First-principles data

Within r2SCAN, Ca4NiPt (C2/c) is found to have a Ni-projected spin moment magnitude from a calculation with spin-orbit coupling of 0.19 μB and a net spin moment μS from a spin-orbit calculation of 0.12 μB per formula unit.
Ti2NbAuC (P4/mmm) was studied in r2SCAN, where its Ti-projected spin moment magnitude from a calculation with spin-orbit coupling equals 0.20 μB, its Nb-projected spin moment magnitude from a calculation with spin-orbit coupling equals 0.18 μB and its net spin moment μS from a spin-orbit calculation equals 0.99 μB per formula unit.
Within r²SCAN+rVV10, KAmPo2 (R-3m) is found to have an Am-projected spin moment magnitude from a calculation with spin-orbit coupling of 6.16 μB and a Po-projected spin moment magnitude from a calculation with spin-orbit coupling of 0.11 μB.
KIn2PuBr6 (R3) was studied in r²SCAN+rVV10, where its Pu-projected spin moment magnitude from a calculation with spin-orbit coupling equals 4.63 μB and its net spin moment μS from a spin-orbit calculation equals 4.86 μB per formula unit.
Within r2SCAN, EuMnSbF (P4/nmm) is found to have a Eu-projected spin moment magnitude from a calculation with spin-orbit coupling of 6.69 μB and a Mn-projected spin moment magnitude from a calculation with spin-orbit coupling of 4.06 μB.
Within r²SCAN+U, RbCu2UBr8 (P-1) is found to have a Cu-projected spin moment magnitude from a calculation with spin-orbit coupling of 0.28 μB, a U-projected spin moment magnitude from a calculation with spin-orbit coupling of 1.82 μB and a net spin moment μS from a spin-orbit calculation of 0.91 μB per formula unit.
NiPt5 (P4/mmm) was studied in r2SCAN, where its Ni-projected spin moment magnitude from a calculation with spin-orbit coupling equals 1.05 μB and its net spin moment μS from a spin-orbit calculation equals 2.42 μB per formula unit.
Within r2SCAN, CaCd2IrO6 (P2_1/c) is found to have an Ir-projected spin moment magnitude from a calculation with spin-orbit coupling of 1.01 μB and an O-projected spin moment magnitude from a calculation with spin-orbit coupling of 0.13 μB.
Within r2SCAN, BaMg2PtGa (P4/mmm) is found to have a Ba-projected spin moment magnitude from a calculation with spin-orbit coupling of 0.18 μB and a net spin moment μS from a spin-orbit calculation of 0.89 μB per formula unit.
NiPt (P2/m) was studied in r2SCAN, where its Pt-projected spin moment magnitude from a calculation with spin-orbit coupling equals 0.15 μB.
Within r²SCAN+rVV10, Cs2CeNp2Se6 (C2/m) is found to have a Ce-projected spin moment magnitude from a calculation with spin-orbit coupling of 0.70 μB, a Np-projected spin moment magnitude from a calculation with spin-orbit coupling of 3.39 μB and a net spin moment μS from a spin-orbit calculation of 7.73 μB per formula unit.
In2MoSbO8 (Cmmm) was studied in r²SCAN+U, where its Mo-projected spin moment magnitude from a calculation with spin-orbit coupling equals 0.54 μB.